Calculations on AgScS2 (No. 166) with r2SCAN meta-GGA yield a computed E_gap of 1.71 eV.

Calculations on Rb2PtAs2 (No. 63) with HSE06 hybrid DFT yield a computed E_gap of 1.19 eV.

With HSE06@PBE, we obtain for SrCaCd4P4 (C2/m) a computed E_gap of 1.58 eV.

Calculations on Rb4Mn3Cl12 (No. 65) with DFT (PBE) yield a computed E_gap of 0.15 eV.

Calculations on SnSi2Ge3 (No. 8) (Cm order) with HSE06@PBE yield a computed E_gap of 0.64 eV.

With HSE06 hybrid DFT, we obtain for CaNbO2N (Pmc21) a computed E_gap of 2.93 eV. Experimentally, CaNbO2N (perovskite, Pnma) has a band gap of 2.0 eV.

Calculations on the (110) surface plane of half-Heusler YNiBi (No. 216) (13.5 Å film) with DFT (PBEsol) yield a computed E_gap of 0.00 eV.

Calculations on calcium tellurate (CaTeO4) (No. 60) with GW (G0W0 from r2SCAN) yield a computed E_gap of 5.33 eV.

With r2SCAN meta-GGA, we obtain for cesium fluoride (CsF) (No. 140) (no spin) a computed E_gap of 4.89 eV. When CsF (Fm-3m) is measured, the band gap is 9.8 eV (single crystal, direct).

Calculations on the (11-20) surface plane of NbVN2 (No. 156) (9.2 Å film) with WC yield a computed E_gap of 0.00 eV.

Calculations on 2H-aluminum nitride (+1.5% uniaxial strain along [11-20]) with PBE+D2 yield a computed E_gap of 4.07 eV. When unstrained AlN (2H, P63mc) is measured, the band gap is 6.2 eV (direct).

Calculations on Cs2AuSb (No. 63) with HSE06 with spin-orbit coupling yield a computed E_gap of 1.67 eV.

With HSE06 hybrid DFT, we obtain for CuZn2GaTe4 (Pmn21) a computed E_gap of 1.80 eV.

With GLLB-SC, we obtain for B4Sb3P (No. 215) a computed E_gap of 1.22 eV.

Calculations on CsAu2As (No. 74) with HSE06 with spin-orbit coupling yield a computed E_gap of 1.88 eV.

Calculations on CsMg3HgBi3 (No. 25) with r2SCAN+rVV10 yield a computed E_gap of 0.37 eV.